r2SCAN+rVV10 gives Fe2C (space group Pnnm) a magnetic moment of 3.82 μB/formula unit.